DFT results

Q: What does r2SCAN give for orthorhombic CoZr₂ in Cmcm?
A: The cell volume V is 226.3 Å³ and the number of atoms in the cell is 12.

Task: estimate the r2SCAN-L result for tetragonal Ti₂SiGeO₈ in I4̄m2.
Answer: cell volume V 243.8 Å³, number of formula units Z 2 and volume per atom 10.16 Å³

Task: estimate the OFR2 result for tetragonal GaFe in P4/mmm.
Answer: cell volume V (Z = 1) 25.32 Å³

Task: estimate the r2SCAN+rVV10 result for orthorhombic Bi₃GeS₆ in Cmc2₁.
Answer: cell volume V 1002 Å³ and number of atoms in the cell 40

Q: What does r2SCAN give for orthorhombic PdHgCuO₄ in Imma?
A: The cell volume V is 344.4 Å³ and the number of formula units Z is 4.

Task: estimate the r2SCAN result for cubic Fe₃V in Fm3̄m.
Answer: cell volume V (Z = 4) 193.4 Å³

Task: estimate the r2SCAN result for Ru3Pt in Pmm2.
Answer: cell volume V 55.78 Å³ and number of formula units Z 1

Task: estimate the r2SCAN+U result for monoclinic TlVS₂O₈ in C2/m.
Answer: cell volume V 349.4 Å³, number of atoms in the cell 24 and volume per atom 14.56 Å³

Q: What does HSE06 give for Lu in P63/mmc?
A: The cell volume V (2 atoms) is 61.11 Å³.

Task: estimate the r2SCAN result for hexagonal Al₄ZnBa₃ in P6₃mc.
Answer: cell volume V (16 atoms) 467.8 Å³

Task: estimate the PBE result for Na3Mn2SbO6 in C2/m.
Answer: cell volume V (Z = 2) 290.2 Å³

Task: estimate the MACE-MPA-0 (machine-learned potential) result for C40 VSi2 in P6222.
Answer: cell volume V 113.6 Å³ and number of formula units Z 3